Calculations on NbTa₂W₃ (space group Cmmm, #65) with DFT-r2SCAN yield an elastic tensor component C44 of 62.0 GPa, an elastic tensor component C55 of 61.5 GPa and an elastic tensor component C66 of 93.2 GPa.

Calculations on F₆In₂Si (space group Fmmm, #69) with r2SCAN+rVV10 yield a highest phonon frequency ω_max of 822 cm^-1, a highest zone-centre LO frequency of 822 cm^-1, a phonon band center of 297 cm^-1, a first-moment Debye temperature of 570 K, a width of the largest phonon bandgap of 132 cm^-1 and a zero-point energy correction of 55.3 meV per atom.

With DFT-r2SCAN, we obtain for AgCa₈Zn₂ (space group C2/m, #12) a logarithmic volume derivative of the magnetic moment of -0.60 and a bulk modulus (K) of 23.9 GPa.

Calculations on Nb₂S₄Ti (space group C2/m, #12) with DFT-r2SCAN yield an intraband plasma frequency of 2.04 eV, an rms electron group velocity at E_F of 3.08 ×10⁵ m/s, a ρ·λ of 39.8 ×10⁻¹⁶ Ω m², a plasma frequency along the direction where it is lowest of 1.07 eV, a plasma frequency along the direction where it is highest of 2.77 eV and a resistivity scaling figure of merit ρλ for the best axis of 24.4 ×10⁻¹⁶ Ω m².

Calculations on BaAgCr2O8 (space group P-1) with DFT-r2SCAN yield a largest local spin moment inside an integration sphere of 0.45 μ_B.

Calculations on the (100) surface of Hf2NiAl8 (space group P4/mmm) (ending in Hf2NiAl3 over 5 Al) with DFT-r2SCAN yield a WF of 4.29 eV.

Calculations on the (110) surface of Pd₃Te (space group I4̄, #82) with DFT-r2SCAN yield a non-dissociative CH₄ adsorption energy with the r2SCAN functional of -0.09 eV.

With r2SCAN + SOC, we obtain for Be₅Hf (space group P6/mmm, #191) (remark: The undoped crystal's own electrons and holes change the coefficient by 10 μV/K or more up to 10²¹ per cm³ at 300 K, up to 10²¹ at 600 K and up to 10²¹ at 900 K, and the second set's often at heavier doping and lower temperature too. Those values hang on the overlap, and on giving electrons and holes the same relaxation time. HSE06 gives these bands no gap) an a-axis Seebeck coefficient α_a (undoped, T = 300 K) of 10 μV/K, an a-axis Seebeck coefficient α_a (undoped, T = 600 K) of 15 μV/K, an a-axis Seebeck coefficient α_a (undoped, T = 900 K) of 16 μV/K, a S_c (undoped, 300 K) of 10 μV/K, a S_c (undoped, 600 K) of 17 μV/K and a S_c (undoped, 900 K) of 19 μV/K.